crystal  space group  case  method  remark  result
lanthanum zirconium oxide La$_2$Zr$_2$O$_7$  C2/m  free carriers (electrons)  HSE06 + SOC  -  thermoelectric power (TEP) at 900 K with doping of 1e+18 per cubic centimetre -551 μV K⁻¹; thermoelectric power (TEP) at 900 K with doping of 1e+19 per cubic centimetre -354 μV K⁻¹; thermoelectric power (TEP) at 900 K with doping of 1e+20 per cubic centimetre -170 μV K⁻¹
ZnMoTeO6  P21212  holes  HSE06 + SOC  -  thermoelectric power (TEP) at 900 K with doping of 1e+18 per cubic centimetre 845 μV K⁻¹; thermoelectric power (TEP) at 900 K with doping of 1e+19 per cubic centimetre 646 μV K⁻¹; thermoelectric power (TEP) at 900 K with doping of 1e+20 per cubic centimetre 448 μV K⁻¹; thermoelectric power (TEP) at 900 K with doping of 1e+21 per cubic centimetre 248 μV K⁻¹
Cu2ZnGeTe3S  Cm  electrons  r2SCAN + SOC  The undoped crystal's own electrons and holes change the coefficient by 10 μV/K or more up to 10¹⁹ per cm³ at 300 K, up to 10²⁰ at 600 K and up to 10²⁰ at 900 K, and the second set's often at heavier doping and lower temperature too. Those values hang on the overlap, and on giving electrons and holes the same relaxation time. r2SCAN can close a real gap. HSE06 gives these bands a gap of 0.41 eV  thermoelectric power (TEP) at 900 K with doping of 1e+18 per cubic centimetre -12 μV K⁻¹; thermoelectric power (TEP) at 900 K with doping of 1e+19 per cubic centimetre -25 μV K⁻¹; thermoelectric power (TEP) at 900 K with doping of 1e+20 per cubic centimetre -104 μV K⁻¹; thermoelectric power (TEP) at 900 K with doping of 1e+21 per cubic centimetre -75 μV K⁻¹
H-LaBO$_3$  P2$_1$/m  free carriers (electrons)  HSE06 + SOC  -  thermoelectric power (TEP) at 900 K with doping of 1e+18 per cubic centimetre -743 μV K⁻¹; thermoelectric power (TEP) at 900 K with doping of 1e+19 per cubic centimetre -545 μV K⁻¹; thermoelectric power (TEP) at 900 K with doping of 1e+20 per cubic centimetre -347 μV K⁻¹; thermoelectric power (TEP) at 900 K with doping of 1e+21 per cubic centimetre -154 μV K⁻¹
C$_4$H$_{14}$CdCl$_4$N$_2$  P2$_1$/c  hole-type charge carriers  r2SCAN + SOC  -  thermoelectric power (TEP) at 900 K with doping of 1e+18 per cubic centimetre 781 μV K⁻¹; thermoelectric power (TEP) at 900 K with doping of 1e+19 per cubic centimetre 582 μV K⁻¹; thermoelectric power (TEP) at 900 K with doping of 1e+20 per cubic centimetre 384 μV K⁻¹; thermoelectric power (TEP) at 900 K with doping of 1e+21 per cubic centimetre 181 μV K⁻¹